{"formula": "Sb2Se2S", "sg": "R-3m", "xc": "vdW-DF3-opt2", "conventional cell volume (hexagonal axes, 15 atoms) [Å³]": 389.2, "volume per atom [Å³]": 25.95}
{"formula": "RhCs3F7", "sg": "P4/mbm", "xc": "r2SCAN", "cell volume V [Å³]": 447.5, "number of atoms in the cell": 22, "volume per atom [Å³]": 20.34}
{"formula": "HgNiYGe2", "sg": "I-4m2", "xc": "HISS", "volume of the conventional unit cell (10 atoms) [Å³]": 183.0, "volume per atom [Å³]": 18.30}
{"formula": "β-Si3N4", "sg": "P6_3/m", "xc": "PBEsol", "unit-cell volume [Å³]": 146.7, "number of formula units Z": 2, "volume per atom [Å³]": 10.48}
{"formula": "ZnHg2PbTe3S", "sg": "Pmm2", "xc": "PBE0", "volume of the conventional unit cell [Å³]": 270.1, "number of formula units Z": 1}
{"formula": "MnSrN2", "sg": "I-42d", "xc": "r2SCAN", "volume of the conventional unit cell [Å³]": 226.1, "number of formula units Z": 4, "volume per atom [Å³]": 14.13}
{"formula": "HfTiS4", "sg": "Pc", "xc": "PBE", "cell volume [Å³]": 225.2, "number of formula units Z": 2}
{"formula": "brucite (MgH2O2)", "xc": "LDA", "volume of the conventional unit cell [Å³]": 37.77, "number of atoms in the cell": 5}
{"formula": "GaVO2", "sg": "R-3m", "xc": "SG4", "unit-cell volume (hexagonal axes) [Å³]": 128.5, "number of atoms in the cell": 12}
{"formula": "ordered MgTe0.75Se0.25", "sg": "P-43m", "xc": "PBE", "volume of the unit cell (8 atoms) [Å³]": 259.3, "volume per atom [Å³]": 32.41}
{"formula": "Fe2ZnAc3O9", "sg": "P-3m1", "xc": "r2SCAN+U", "unit-cell volume (Z = 1) [Å³]": 187.7}
{"formula": "half-Heusler RuZrTe", "xc": "PBEsol", "unit-cell volume [Å³]": 244.7, "number of formula units Z": 4}
{"formula": "InF3", "sg": "Cmcm", "xc": "r2SCAN", "volume of the unit cell [Å³]": 860.2, "number of formula units Z": 12, "volume per atom [Å³]": 17.92}
{"formula": "ScZn2NaO4", "sg": "R-3m", "xc": "HSE06", "conventional cell volume (hexagonal axes) [Å³]": 283.9, "number of formula units Z": 3}
{"formula": "SnAg2SeTe2", "sg": "Cmc2_1", "xc": "PBEsol", "volume of the conventional unit cell (Z = 4) [Å³]": 731.7}
{"formula": "Ba2GaTaO6", "sg": "Fm-3m", "xc": "r2SCAN+rVV10", "cell volume [Å³]": 519.1, "number of atoms in the cell": 40}